compound & symmetry & system & theory & result & experiment \\
\hline
C$_{29}$H$_{20}$CoN$_2$O$_3$P & C2 & - & r2SCAN+rVV10 & hull distance 290 meV per atom; cohesive energy 5.34 eV/atom; crystal density 1.49 g/cc & - \\
magnesium chromite & Cmcm & - & revPBE+D3 & formation energy -2.10 eV/atom & MgCr2O4 (spinel, Fd-3m): formation enthalpy = -1777.8 kJ/mol (298 K) \\
LaZn3As3 & Pnma & - & DFT-r2SCAN & average longitudinal optical (LO) phonon energy 22 meV & - \\
hexagonal YSi$_2$(10$\bar{1}$0) deposited on hexagonal WN(10$\bar{1}$2) & - & - & r2SCAN+rVV10 & shortest nearest-neighbour distance across the interface 2.51 Å; contact potential difference 0.207 eV & - \\
TiMo2 & P-3m1 & (01-12) surface & r2SCAN+rVV10 & surface energy σ 3.04 J/m^2 & - \\
HfRu$_2$Al$_{10}$ & Cmcm & - & DFT-r2SCAN & real dielectric function ε$_1$(633 nm) 6.3; ε″(633 nm) 26 & - \\
BiScO$_4$ & Cmmm & electrons as charge carriers & HSE06 + SOC & max. power factor/τ (Seebeck magnitude ≥ 100 μV/K, T = 600 K) 6.3 ×10¹⁰ W/(m K² s); max. power factor/τ (Seebeck magnitude ≥ 100 μV/K, T = 900 K) 12 ×10¹⁰ W/(m K² s) & - \\
Cr$_2$FeRh$_9$ & P4/mmm & - & DFT-r2SCAN & orbital-resolved DOS at E$_F$ for Cr 3d (eV⁻¹ per Cr atom) 0.88; orbital-resolved DOS at E$_F$ for Fe 3d (eV⁻¹ per Fe atom) 0.41; orbital-resolved DOS at E$_F$ for Rh 4d (eV⁻¹ per Rh atom) 0.78 & - \\